Simulation summary

- Cs4Au2Te [I-42d]: r²SCAN mean Bader basin volume (Cs) 40.8 Å³, mean Bader basin volume (Au) 51.4 Å³, mean Bader basin volume (Te) 63.3 Å³
- EuCdBi2 [I4/mmm]: r2SCAN+rVV10 mean Bader basin volume (Eu) 21.7 Å³, mean Bader basin volume (Cd) 23.5 Å³, mean Bader basin volume (Bi) 35.7 Å³
- Fr2Pd3Te4 [Fmmm]: r2SCAN+rVV10 mean Bader basin volume (Fr) 42.0 Å³, mean Bader basin volume (Pd) 22.5 Å³, mean Bader basin volume (Te) 37.8 Å³
- C2H8BiGeNS4 [P2_1]: r2SCAN+rVV10 mean Bader basin volume (N) 10.4 Å³, mean Bader basin volume (H) 5.6 Å³, mean Bader basin volume (Bi) 22.9 Å³, mean Bader basin volume (Ge) 12.3 Å³, mean Bader basin volume (C) 9.9 Å³, mean Bader basin volume (S) 30.6 Å³
- ordered Mg0.7Zn0.3 [C2/m]: r²SCAN mean Bader basin volume (Mg) 9.1 Å³, mean Bader basin volume (Zn) 43.6 Å³
- Cs3Au3Tl [C2/m]: r²SCAN mean Bader basin volume (Cs) 39.2 Å³, mean Bader basin volume (Au) 37.8 Å³, mean Bader basin volume (Tl) 31.2 Å³
- Ta4MoS8 [P6_3/mmc]: r²SCAN mean Bader basin volume (Ta) 13.2 Å³, mean Bader basin volume (Mo) 14.0 Å³, mean Bader basin volume (S) 21.3 Å³
- La4ScSb5 [I4/mmm]: r2SCAN+rVV10 mean Bader basin volume (La) 24.0 Å³, mean Bader basin volume (Sc) 14.3 Å³, mean Bader basin volume (Sb) 44.2 Å³
- KLiTiI6 [P312]: r2SCAN+rVV10 mean Bader basin volume (K) 22.3 Å³, mean Bader basin volume (Li) 4.0 Å³, mean Bader basin volume (Ti) 10.6 Å³, mean Bader basin volume (I) 50.7 Å³
- BaRh4Sb2O12 [I4/m]: r²SCAN mean Bader basin volume (Ba) 26.4 Å³, mean Bader basin volume (Rh) 11.7 Å³, mean Bader basin volume (Sb) 9.5 Å³, mean Bader basin volume (O) 12.2 Å³
- Y3ZnIn2 [P-3m1]: r²SCAN mean Bader basin volume (Y) 18.3 Å³, mean Bader basin volume (Zn) 27.4 Å³, mean Bader basin volume (In) 34.8 Å³
- NpIn7 [Fm-3m]: r²SCAN mean Bader basin volume (Np) 24.7 Å³, mean Bader basin volume (In) 26.1 Å³
- RbGdTe2O8 [C2/c]: r²SCAN mean Bader basin volume (Rb) 22.4 Å³, mean Bader basin volume (Gd) 14.4 Å³, mean Bader basin volume (Te) 8.8 Å³, mean Bader basin volume (O) 13.5 Å³
- C11H11ClN5O7Re [P-1]: r2SCAN+rVV10 mean Bader basin volume (Re) 13.5 Å³, mean Bader basin volume (C) 10.8 Å³, mean Bader basin volume (O) 18.1 Å³, mean Bader basin volume (N) 12.9 Å³, mean Bader basin volume (H) 5.4 Å³, mean Bader basin volume (Cl) 5.4 Å³
- Ta2Nb2Rh [I4/mmm]: r²SCAN mean Bader basin volume (Ta) 16.5 Å³, mean Bader basin volume (Nb) 16.6 Å³, mean Bader basin volume (Rh) 19.3 Å³
- Zr2RhPd [Pmc21]: r²SCAN mean Bader basin volume (Zr) 14.3 Å³, mean Bader basin volume (Rh) 23.0 Å³, mean Bader basin volume (Pd) 22.5 Å³
- PrCr2Al20 [Fd-3m]: r²SCAN mean Bader basin volume (Pr) 20.2 Å³, mean Bader basin volume (Cr) 18.6 Å³, mean Bader basin volume (Al) 15.9 Å³
- TiPd5 [Cmmm]: r²SCAN mean Bader basin volume (Ti) 9.4 Å³, mean Bader basin volume (Pd) 15.9 Å³
- Cs4RbF6 [R-3c]: r²SCAN mean Bader basin volume (Cs) 35.6 Å³, mean Bader basin volume (Rb) 22.1 Å³, mean Bader basin volume (F) 18.2 Å³
- Ca2La2Ru [P4/mmm]: r²SCAN mean Bader basin volume (Ca) 28.3 Å³, mean Bader basin volume (La) 38.5 Å³, mean Bader basin volume (Ru) 44.7 Å³
- Ti5Zn2Ga [I4/mmm]: r²SCAN mean Bader basin volume (Ti) 13.4 Å³, mean Bader basin volume (Zn) 18.7 Å³, mean Bader basin volume (Ga) 22.5 Å³
- Ca2Ni3CuGe4 [P-4m2]: r²SCAN mean Bader basin volume (Ca) 13.1 Å³, mean Bader basin volume (Ni) 15.4 Å³, mean Bader basin volume (Cu) 14.8 Å³, mean Bader basin volume (Ge) 19.1 Å³
- Ca(BF4)F [C2/c]: r²SCAN mean Bader basin volume (Ca) 12.2 Å³, mean Bader basin volume (B) 1.0 Å³, mean Bader basin volume (F) 17.5 Å³
- Zr2Se [P6_3/mmc]: r²SCAN mean Bader basin volume (Zr) 20.9 Å³, mean Bader basin volume (Se) 24.1 Å³
- RbTlPtF6 [P312]: r²SCAN mean Bader basin volume (Rb) 28.5 Å³, mean Bader basin volume (Tl) 31.8 Å³, mean Bader basin volume (Pt) 12.4 Å³, mean Bader basin volume (F) 16.8 Å³
- PdPtAg2 [P6_3/mmc]: r²SCAN mean Bader basin volume (Pd) 16.1 Å³, mean Bader basin volume (Pt) 17.6 Å³, mean Bader basin volume (Ag) 15.1 Å³
- CeS2 [P21/c]: r²SCAN mean Bader basin volume (Ce) 19.3 Å³, mean Bader basin volume (S) 24.1 Å³
- Na5Nd4Ge4O16F [I-4]: r²SCAN mean Bader basin volume (Na) 9.1 Å³, mean Bader basin volume (Nd) 15.9 Å³, mean Bader basin volume (Ge) 7.9 Å³, mean Bader basin volume (O) 16.2 Å³, mean Bader basin volume (F) 12.6 Å³
- Ti2Pd2Cu2InGa [P-4m2]: r²SCAN mean Bader basin volume (Ti) 10.3 Å³, mean Bader basin volume (Pd) 19.3 Å³, mean Bader basin volume (Cu) 14.4 Å³, mean Bader basin volume (In) 17.5 Å³, mean Bader basin volume (Ga) 13.9 Å³
- WFe2Ni2 [C2/m]: r²SCAN mean Bader basin volume (W) 14.7 Å³, mean Bader basin volume (Fe) 11.0 Å³, mean Bader basin volume (Ni) 11.6 Å³
- LiPdCd [P3m1]: r²SCAN mean Bader basin volume (Li) 3.4 Å³, mean Bader basin volume (Pd) 23.1 Å³, mean Bader basin volume (Cd) 21.0 Å³
- Sc2NbC2 [C2/c]: r²SCAN mean Bader basin volume (Sc) 11.3 Å³, mean Bader basin volume (Nb) 19.7 Å³, mean Bader basin volume (C) 15.6 Å³